First-principles data

r2SCAN run on CuSn alloyed with Sb at 2 of 10 Sn positions finished: ΔV/V on formation from the elements = -5.80 %, heat of formation = -0.0369 eV/atom, energy relative to competing phases = 0.0046 eV/atom
r2SCAN run on AuSn4 with Bi on 5 of 16 Sn sites (remark: it fails the test of stability) finished: ΔV/V on formation from the elements = -1.48 %, heat of formation = -0.0377 eV/atom, energy relative to competing phases = 0.0651 eV/atom
r2SCAN run on doubly substituted Pd5Bi2 (Pd → Pt at 6 of 20 Pd sites, Bi → Zn at 2 of 8 Bi sites) (remark: it fails the test of stability) finished: ΔV/V on formation from the elements = -11.59 %, heat of formation = -0.2345 eV/atom, energy relative to competing phases = 0.0626 eV/atom
r2SCAN run on doubly substituted Au5Sn (Au → Fe at 4 of 20 Au sites, Sn → Zn at 2 of 4 Sn sites) (remark: it fails the test of stability) finished: ΔV/V on formation from the elements = -1.00 %, heat of formation = 0.0176 eV/atom, energy relative to competing phases = 0.099 eV/atom
r2SCAN run on Pd3Ga7 with Cu on 2 of 6 Pd sites and In on 3 of 14 Ga sites finished: ΔV/V on formation from the elements = -6.33 %, heat of formation = -0.2898 eV/atom, energy relative to competing phases = 0.0237 eV/atom
r2SCAN run on doubly substituted Cu3Al (Cu → Fe at 4 of 18 Cu sites, Al → Bi at 3 of 6 Al sites) (remark: it fails the test of stability) finished: ΔV/V on formation from the elements = -8.06 %, heat of formation = 0.110 eV/atom, energy relative to competing phases = 0.21 eV/atom
r2SCAN run on AuAl alloyed with In at 6 of 12 Al positions finished: ΔV/V on formation from the elements = -0.872 %, heat of formation = -0.332 eV/atom, energy relative to competing phases = 0.0054 eV/atom
r2SCAN run on doubly substituted AuSn4 (Au → Co at 1 of 4 Au sites, Sn → Zn at 6 of 16 Sn sites) (remark: it fails the test of stability) finished: ΔV/V on formation from the elements = 3.94 %, heat of formation = -0.0395 eV/atom, energy relative to competing phases = 0.0620 eV/atom
r2SCAN run on doubly substituted Cu9In4 (Cu → Pt at 18 of 36 Cu sites, In → Sn at 5 of 16 In sites) (remark: it fails the test of stability) finished: ΔV/V on formation from the elements = -9.57 %, heat of formation = -0.3268 eV/atom, energy relative to competing phases = 0.0837 eV/atom
r2SCAN run on NiSb alloyed with Fe at 4 of 10 Ni positions (remark: it fails the test of stability) finished: ΔV/V on formation from the elements = -15.61 %, heat of formation = -0.0826 eV/atom, energy relative to competing phases = 0.0853 eV/atom
r2SCAN run on Au10In3 alloyed with Pd at 8 of 20 Au positions finished: ΔV/V on formation from the elements = -8.07 %, heat of formation = -0.3246 eV/atom, energy relative to competing phases = -0.0085 eV/atom
r2SCAN run on Cu10Sn3 with Fe on 6 of 20 Cu sites (remark: it fails the test of stability) finished: ΔV/V on formation from the elements = -8.20 %, heat of formation = 0.0662 eV/atom, energy relative to competing phases = 0.090 eV/atom
r2SCAN run on NiAl3 alloyed with Zn at 4 of 8 Ni positions (remark: it fails the test of stability) finished: ΔV/V on formation from the elements = 2.29 %, heat of formation = -0.1352 eV/atom, energy relative to competing phases = 0.0715 eV/atom
r2SCAN run on Cu6Sn5 alloyed with Ag at 6 of 12 Cu positions finished: ΔV/V on formation from the elements = -1.71 %, heat of formation = 0.0079 eV/atom, energy relative to competing phases = 0.0409 eV/atom
r2SCAN run on doubly substituted Cu6Sn5 (Cu → Au at 2 of 12 Cu sites, Sn → Al at 2 of 10 Sn sites) finished: ΔV/V on formation from the elements = -3.39 %, heat of formation = -0.0892 eV/atom, energy relative to competing phases = 0.050 eV/atom
r2SCAN run on doubly substituted Ni3Sn2 (Ni → Au at 6 of 12 Ni sites, Sn → Al at 3 of 8 Sn sites) (remark: it fails the test of stability) finished: ΔV/V on formation from the elements = -5.66 %, heat of formation = -0.248 eV/atom, energy relative to competing phases = 0.081 eV/atom